formula	space group	theory	remark	result
kagome metal CsTi₃Bi₅	-	PBEsol	-	unit cell volume (Z = 1) 268.7 Å³
Sr4V2O4(Se2O5)(SeO3)4	Fdd2	PBE0	-	unit cell volume (Z = 8) 4100 Å³
cubic Ru₄Ti₃Al	Im-3m	MACE-MPA-0 (machine-learned potential)	-	unit cell volume (16 atoms) 228.6 Å³
tetragonal K₂BeO₂	I4/mmm	SCAN+rVV10	-	unit cell volume 177.0 Å³; number of formula units Z 2
monoclinic RuGe₂	C2/m	SG4	-	unit cell volume (Z = 4) 182.7 Å³; volume per atom 15.23 Å³
monoclinic K₂Pd₂PtTe₄	C2/m	r²SCAN	-	unit cell volume 560.6 Å³; number of atoms in the cell 18
FeAlN2	P3m1	r²SCAN	-	unit cell volume (4 atoms) 43.44 Å³
cubic Cs₃OI	Pm-3m	TM	-	unit cell volume 197.4 Å³; number of atoms in the cell 5; volume per atom 39.48 Å³
triclinic MgNiP₂O₇	P1	r²SCAN+U	-	unit cell volume 588.5 Å³; number of formula units Z 5; volume per atom 10.70 Å³
cubic perovskite SRO	-	PBE	doubtful	unit cell volume 62.75 Å³; number of formula units Z 1; volume per atom 12.55 Å³
Sr3WO6	C2/m	PBEsol	-	unit cell volume 294.9 Å³; number of formula units Z 2; volume per atom 14.74 Å³
trigonal LaZrTaO₆	P-31c	PBEsol	-	unit cell volume (18 atoms) 255.4 Å³